DFT results

rhombohedral Mg₃Al₃N₅ in R3m, rhombohedral by DFT (r2SCAN) → cell volume (hexagonal axes) 368.9 Å³, number of atoms in the cell 33
orthorhombic ScSn₂ in Cmcm, orthorhombic by DFT (r2SCAN) → volume of the unit cell (12 atoms) 283.2 Å³
trigonal PbSi₅C₆ in P3m1, trigonal by DFT (r2SCAN) → unit cell volume (Z = 1) 138.0 Å³
K3NbO8 in I-42m by vdW-DF3-opt2 → cell volume V (Z = 2) 353.8 Å³
rhombohedral Sn₃Si₅ in R3m, rhombohedral by DFT (r2SCAN) → unit-cell volume (hexagonal axes) 609.1 Å³, number of atoms in the cell 24
orthorhombic K₃RbGe₂I₈ in Amm2, orthorhombic by DFT (PBEsol) (remark: doubtful: it relaxed to a cell whose proportions differ from the given one's by over 8%) → conventional cell volume (28 atoms) 1184 Å³
tetragonal YSc₂Ir₃ in P4/mmm, tetragonal by DFT (r2SCAN) → cell volume V (6 atoms) 106.4 Å³
Sr3Cr2O8 in R-3m by DFT (r2SCAN) → cell volume V (hexagonal axes) 539.8 Å³, number of formula units Z 3, volume per atom 13.84 Å³
orthorhombic TiNbO₄ in P2₁2₁2, orthorhombic by DFT (r2SCAN) → unit cell volume (12 atoms) 132.5 Å³
orthorhombic LiAgAu₂ in F222, orthorhombic by DFT (PBE) → unit-cell volume 273.3 Å³, number of formula units Z 4, volume per atom 17.08 Å³
tetragonal AgAlTiSe₄ in I4̄, tetragonal by SevenNet-l3i5+D3(BJ) (machine-learned potential) → cell volume 351.5 Å³, number of atoms in the cell 14, volume per atom 25.11 Å³
MnFePtCo in Imm2 by SevenNet-l3i5 (machine-learned potential) → cell volume 95.93 Å³, number of atoms in the cell 8, volume per atom 11.99 Å³
hexagonal Hf₆PdGa₂ in P6̄2m, hexagonal by mBEEF → cell volume 173.2 Å³, number of formula units Z 1
tetragonal La₅Ru₂Ir in I4/mcm, tetragonal by DFT (r2SCAN) → unit cell volume (Z = 4) 831.0 Å³
orthorhombic La₃NS₃ in Pnma, orthorhombic by DFT (r2SCAN) → unit cell volume 680.7 Å³, number of atoms in the cell 28
LaLuGeN2O2 in P3m1 by DFT (r2SCAN) → cell volume V 116.0 Å³, number of atoms in the cell 7